| Formula | Functional | Remark | Result |
|---|---|---|---|
| Na(110) on YF3(010) (β-YF3 structure) | r2SCAN+rVV10 | this method failed a lab check: a work of adhesion's change between two substrates | work of separation 0.34 J/m^2; work of adhesion (limited to the metal's work of cohesion) 0.34 J/m^2; θ_c 72 deg |
| Cmcm Fe3Al2Si4(010) on Immm Ti3B4(001) | r2SCAN+rVV10 | - | work of separation 3.03 J/m^2; minimum atom–atom distance between film and substrate 2.03 Å; junction contact potential 0.198 eV |